According to PBEsol+DMFT, TiSe (P-6m2, hexagonal) has a Sommerfeld parameter γ of 0.954 mJ/(mol K²). At the r²SCAN level, RuIn2 (Fddd, orthorhombic) shows a lowest ω_opt(Γ) (< 0 if imaginary) of 41.99 cm⁻¹, a coefficient of linear expansion at room temperature averaged over the three principal axes of 12.84 ppm/°C, an overall Grueneisen parameter (T = 300 K) of 2.244, an isobaric heat capacity at room temperature of 74.07 J/(mol K) and a S(298.15 K) of 114.12 J/(mol K). At the PBEsol+DMFT level, Ta3WCo2 (Fmm2) (-1.5% biaxial strain in the (001) plane) shows a Sommerfeld parameter γ of 13.398 mJ/(mol K²). At the PBEsol level, Sc3AlIr4 (Im-3m) shows a coefficient of linear expansion at room temperature averaged over the three principal axes of 7.692 ppm/°C, an overall Grueneisen parameter (T = 300 K) of 1.849, an isobaric heat capacity at room temperature of 186.72 J/(mol K) and a S(298.15 K) of 241.68 J/(mol K). According to r²SCAN, CaAgO2 (Pmma, orthorhombic) has an E_above_hull of 7 meV atom⁻¹, an E_coh of 4.39 eV atom⁻¹, a N(EF) of 0.22 per eV per atom, a band-structure Sommerfeld coefficient γ_band of 2.08 mJ/(mol K²) and a density of 5.62 g/cm³. According to PBEsol+DMFT, AgNi2VS4 (P-42m, tetragonal) has a Sommerfeld parameter γ of 67.048 mJ/(mol K²). According to r²SCAN, BaHf2O5 (C2/m, monoclinic) has a molar heat capacity at constant volume at 50 K of 37.6 J/(mol K), a molar heat capacity at constant volume at 100 K of 80.8 J/(mol K), a molar heat capacity at constant volume at 200 K of 133.6 J/(mol K), a molar heat capacity at constant volume at 298 K of 160.0 J/(mol K), a molar heat capacity at constant volume at 600 K of 187.2 J/(mol K) and a molar heat capacity at constant volume at 1000 K of 195.2 J/(mol K). At the r²SCAN level, CaMn4P2 (Cmmm) shows an E_above_hull of 124 meV atom⁻¹, an E_coh of 3.69 eV atom⁻¹, a N(EF) of 0.38 per eV per atom, a band-structure Sommerfeld coefficient γ_band of 6.30 mJ/(mol K²) and a density of 4.70 g/cm³. According to r²SCAN, Y2PS (P4/mmm) has an E_above_hull of 0.0 meV atom⁻¹, an E_coh of 5.78 eV atom⁻¹, a N(EF) of 0.29 per eV per atom, a band-structure Sommerfeld coefficient γ_band of 2.68 mJ/(mol K²) and a density of 4.55 g/cm³. At the r²SCAN level, Ti4CAs2 (Pbam, orthorhombic) shows an E_above_hull of 52 meV atom⁻¹, an E_coh of 5.57 eV atom⁻¹, a N(EF) of 0.60 per eV per atom, a band-structure Sommerfeld coefficient γ_band of 9.87 mJ/(mol K²) and a density of 5.48 g/cm³. At the r²SCAN level, Ca2MgAl2 (Immm, orthorhombic) shows an E_above_hull of 73 meV atom⁻¹, an E_coh of 2.80 eV atom⁻¹, a N(EF) of 0.51 per eV per atom, a band-structure Sommerfeld coefficient γ_band of 6.00 mJ/(mol K²) and a density of 1.97 g/cm³. According to r²SCAN, Ti2Sn (P63/mmc, hexagonal) has a S(298.15 K) of 93.96 J/(mol K). According to PBEsol+DMFT, TiNb2Al (P42/mmc, tetragonal) has a Sommerfeld parameter γ of 14.496 mJ/(mol K²). At the PBEsol level, Cu3TaSe2Te2 (Cmm2) shows a lowest ω_opt(Γ) (< 0 if imaginary) of 64.46 cm⁻¹, a coefficient of linear expansion at room temperature averaged over the three principal axes of 11.90 ppm/°C, an overall Grueneisen parameter (T = 300 K) of 0.811, an isobaric heat capacity at room temperature of 192.16 J/(mol K) and a S(298.15 K) of 303.92 J/(mol K). According to PBEsol, CdPbPAs (I212121, orthorhombic) has a lowest ω_opt(Γ) (< 0 if imaginary) of 40.29 cm⁻¹, a coefficient of linear expansion at room temperature averaged over the three principal axes of 4.397 ppm/°C, an overall Grueneisen parameter (T = 300 K) of 0.496, an isobaric heat capacity at room temperature of 94.40 J/(mol K) and a S(298.15 K) of 160.60 J/(mol K). According to r²SCAN, Ba6Mg7H26 (Immm) has a molar heat capacity at constant volume at 50 K of 117 J/(mol K), a molar heat capacity at constant volume at 100 K of 222 J/(mol K), a molar heat capacity at constant volume at 200 K of 363 J/(mol K), a molar heat capacity at constant volume at 298 K of 499 J/(mol K), a molar heat capacity at constant volume at 600 K of 768 J/(mol K) and a molar heat capacity at constant volume at 1000 K of 885 J/(mol K). According to r²SCAN, PdPtZnGa (F-43m, cubic) has an E_above_hull of 47 meV atom⁻¹, an E_coh of 4.13 eV atom⁻¹, a N(EF) of 0.36 per eV per atom, a band-structure Sommerfeld coefficient γ_band of 3.44 mJ/(mol K²), a density of 12.68 g/cm³ and a formation energy with SOC of -0.589 eV atom⁻¹. When Fe3C (Pnma) is measured, the Sommerfeld coefficient is 6.24 mJ/(mol K²). At the PBEsol+DMFT level, Fe3C (Pnma, orthorhombic) shows a Sommerfeld parameter γ of 33.560 mJ/(mol K²). At the r²SCAN level, CaNbN2 (R-3m, rhombohedral) shows an E_above_hull of 19 meV atom⁻¹, an E_coh of 5.90 eV atom⁻¹, a N(EF) of 0.41 per eV per atom, a band-structure Sommerfeld coefficient γ_band of 3.84 mJ/(mol K²) and a density of 5.53 g/cm³. According to PBEsol+DMFT, Nb2Al3 (100) (C2/m, monoclinic) (3.5 Å film) has a Sommerfeld parameter γ of 8.590 mJ/(mol K²). At the r2SCAN+rVV10 level, non-crystalline (Ga2O3)0.195(SnO2)0.376(In2O3)0.148(ZnO)0.282 (remark: a learned potential made the glass) shows a phonon entropy Sph (T = 300 K) of 2.50 k_B per atom and a zero-point vibrational energy of 65.7 meV atom⁻¹. In the lab, NaNbO3 (rhombic, Pbcm) shows a standard entropy of 117 J/(mol K) (298 K). According to r²SCAN, NaNbO3 (Pna21) has a vib. entropy (50 K) of 5.5 J/(mol K), a vib. entropy (100 K) of 25.5 J/(mol K), a vib. entropy (200 K) of 69.5 J/(mol K), a vib. entropy (298 K) of 105.5 J/(mol K), a vib. entropy (600 K) of 182.0 J/(mol K) and a vib. entropy (1000 K) of 243.0 J/(mol K). At the r²SCAN level, Hf2FePtBi2 (I-42d) shows a vib. entropy (50 K) of 28.8 J/(mol K), a vib. entropy (100 K) of 87.0 J/(mol K), a vib. entropy (200 K) of 173.4 J/(mol K), a vib. entropy (298 K) of 229.8 J/(mol K), a vib. entropy (600 K) of 331.8 J/(mol K) and a vib. entropy (1000 K) of 408.0 J/(mol K). At the r2SCAN+rVV10 level, MnN2Se2 (C2/m) shows an E_above_hull of 20 meV atom⁻¹, an E_coh of 4.10 eV atom⁻¹, a N(EF) of 0.07 per eV per atom, a band-structure Sommerfeld coefficient γ_band of 0.80 mJ/(mol K²) and a density of 3.80 g/cm³.